Calculations on GeSiO4 [#82] with r2SCAN yield a unit cell volume of 183.8 Å³ and a number of formula units Z of 2. With SevenNet-0 (machine-learned potential), we obtain for LiHgC12 [#191] a cell volume V (Z = 1) of 201.0 Å³ and a volume per atom of 14.36 Å³. Calculations on Mg2Pb2S3Se [Cmm2] with HSE06 yield a volume of the conventional unit cell of 472.2 Å³ and a number of formula units Z of 2. With r2SCAN, we obtain for GaCdInO4 [#160] a cell volume (hexagonal axes) of 267.3 Å³ and a number of formula units Z of 3. With HISS, we obtain for PtAg3 [P4/mmm] a unit cell volume (4 atoms) of 67.35 Å³. Calculations on K3BBi2 [#15] with r2SCAN yield a conventional cell volume (24 atoms) of 930.1 Å³. Calculations on Be2C [#194] with r2SCANh yield a unit-cell volume (12 atoms) of 83.52 Å³. Calculations on MgTe [#225] with r2SCAN yield a volume of the unit cell (8 atoms) of 210.6 Å³. Calculations on ZnTa2O6 [#14] with r2SCAN yield a cell volume V (Z = 2) of 205.4 Å³ and a volume per atom of 11.41 Å³. Calculations on Cd [I4/mmm] with r2SCAN yield a conventional cell volume of 44.49 Å³, a number of atoms in the cell of 2 and a volume per atom of 22.25 Å³. Calculations on InP [#136] with LDA yield a unit cell volume (Z = 4) of 210.2 Å³ and a volume per atom of 26.27 Å³. Calculations on Ti2Fe2Zn [#71] with r2SCAN yield a volume of the unit cell of 142.9 Å³, a number of atoms in the cell of 10 and a volume per atom of 14.29 Å³. With PBE+U, we obtain for Li2Ni2MnO6 [#5] a unit-cell volume of 211.9 Å³ and a number of formula units Z of 2. With r2SCAN, we obtain for Pt2ZnAl [#139] a unit-cell volume of 113.6 Å³ and a number of formula units Z of 2. With PET-OMat-S (machine-learned potential), we obtain for ZrTaCu2 [#51] a unit cell volume of 130.1 Å³, a number of formula units Z of 2 and a volume per atom of 16.27 Å³. With PBEsol, we obtain for MgZnTh2N4 [#25] a unit-cell volume (8 atoms) of 122.7 Å³. With LAK, we obtain for GaN a cell volume of 47.19 Å³ and a number of formula units Z of 2. With rev-vdW-DF2, we obtain for GeBiSbTe4 [#160] a unit cell volume (hexagonal axes) of 669.9 Å³ and a number of atoms in the cell of 21. Calculations on Ba2Mn4GeP3 [#123] with r2SCAN yield a unit-cell volume (Z = 2) of 431.0 Å³. With GFN1-xTB (tight binding), we obtain for NbWS2Se2 [#187] a volume of the conventional unit cell (6 atoms) of 103.9 Å³. Calculations on Ca7ZnV8O16 [#12] with HSE06 yield a unit cell volume (Z = 2) of 726.4 Å³ and a volume per atom of 11.35 Å³. Calculations on BeCu2SnTe4 [#82] with PBEsol yield a unit cell volume of 422.6 Å³ and a number of atoms in the cell of 16. With PBEsol, we obtain for ZrTe2 [#122] a cell volume V (Z = 4) of 440.3 Å³. With PBE, we obtain for SnSiGeO6 [P2] a unit cell volume (9 atoms) of 158.9 Å³.